{"compound": "Mg2CuAl", "space_group": "Cmcm", "method": "r2SCAN", "net magnetic moment per f.u. [Bohr magnetons]": 0.00}
{"compound": "LuHf2ZrN5", "space_group": "Cmc21", "method": "r2SCAN", "total magnetic moment [μB per formula unit]": 0.00}
{"compound": "KLi3Bi", "space_group": "P-3m1", "method": "PBE", "magnetic moment per formula unit [μB]": 0.00}
{"compound": "NaUCl6", "space_group": "C2/m", "method": "r2SCAN+rVV10", "remark": "the magnetic order is undecided", "net moment per formula unit [μB]": 1.00}
{"compound": "FeCo2Ir2ZnGa2", "space_group": "P4mm", "method": "r2SCAN", "remark": "another spin order may be lower", "total spin moment per formula unit [μB]": 5.19}
{"compound": "TlFeF6", "space_group": "R-3", "method": "SCAN", "remark": "other calculations of this phase find no net moment", "net moment [μB/formula unit]": 5.00}
{"compound": "VNiB2", "space_group": "Pnma", "method": "r2SCAN", "magnetic moment [μB per formula unit]": 0.00}
{"compound": "SbAs", "space_group": "P213", "method": "r2SCAN+rVV10", "net magnetic moment [μB per formula unit]": 0.00}
{"compound": "FrMnBi", "space_group": "P4/nmm", "method": "LDA", "net magnetic moment [μB/formula unit]": 0.00}
{"compound": "FeRu2(CO)6Cl6·8H2O", "space_group": "P-1", "method": "r2SCAN+U+rVV10", "magnetic moment per formula unit [μB]": 4.00}
{"compound": "TiTe2", "space_group": "P63mc", "method": "r2SCAN+D4", "total spin moment [μB/formula unit]": 0.00}
{"compound": "Cs2RbAgF6", "space_group": "Fm-3m", "method": "r2SCANh", "total spin moment per formula unit [μB]": 0.00}
{"compound": "ZrCl3", "space_group": "P63/mcm", "method": "r2SCAN-L", "total spin moment per formula unit [μB]": 0.00}
{"compound": "V2PtC", "space_group": "P63/mmc", "method": "r2SCAN", "total spin moment per formula unit [μB]": 0.00}
{"compound": "Zr6Co2Cu", "space_group": "I4/mcm", "method": "r2SCAN", "remark": "the magnetic order is undecided", "magnetic moment [μB/formula unit]": 0.00}
{"compound": "Hf6Ge", "space_group": "C2/m", "method": "r2SCAN", "total magnetization [μB per formula unit]": 0.00}
{"compound": "ScTi3Sn7SbO16", "space_group": "P21", "method": "r2SCAN", "total magnetic moment per formula unit [μB]": 0.00}
{"compound": "double perovskite Ba2InTaO6", "method": "r2SCAN+rVV10", "net moment [μB/formula unit]": 0.00}
{"compound": "Mn6C2O", "space_group": "P42/mnm", "method": "r2SCAN", "remark": "another spin order may be lower", "total spin moment [μB per formula unit]": 17.94}
{"compound": "LiSiO", "space_group": "P-3m1", "method": "r2SCAN+rVV10", "total magnetic moment [μB/formula unit]": 0.00}
{"compound": "ScSbS3", "space_group": "R-3m", "method": "r2SCAN+rVV10", "net magnetic moment per f.u. [Bohr magnetons]": 0.00}
{"compound": "Cu2MgSiTe4", "space_group": "I-42m", "method": "HSEsol", "magnetic moment [μB per formula unit]": 0.00}
{"compound": "CePd2Si2", "space_group": "I4/mmm", "method": "PBEsol+SOC", "magnetic moment [μB per formula unit]": 0.22}
{"compound": "FeCo3Sn4", "space_group": "Im-3m", "method": "WC", "remark": "another spin order may be lower", "total magnetic moment per formula unit [μB]": 2.97}
{"compound": "Y2CuFeO5", "space_group": "Pnma", "method": "r2SCAN+U", "magnetic moment per formula unit [μB]": 0.00}
{"compound": "K2ZnBi2", "space_group": "Ibam", "method": "r2SCAN+rVV10", "magnetic moment [μB per formula unit]": 0.00}
{"compound": "Mn6AgAlC2", "space_group": "P4/mmm", "method": "r2SCAN", "remark": "another spin order may be lower", "total magnetic moment [μB per formula unit]": 19.53}
{"compound": "K2RuONI5", "space_group": "Pnma", "method": "r2SCAN+rVV10", "total spin moment per formula unit [μB]": 0.00}
{"compound": "MoNiAl", "space_group": "P-6m2", "method": "LDA", "remark": "doubtful", "total magnetic moment [μB/formula unit]": 0.00}
{"compound": "HfFePt2", "space_group": "P4/mmm", "method": "r2SCAN", "total spin moment [μB/formula unit]": 2.10}
{"compound": "Ba2SmBiO6", "space_group": "C2/m", "method": "PBE", "remark": "4f moments left out", "net magnetic moment per f.u. [Bohr magnetons]": 0.00}
{"compound": "HfNiGe", "space_group": "Pnma", "method": "PBE", "net moment [μB/formula unit]": 0.00}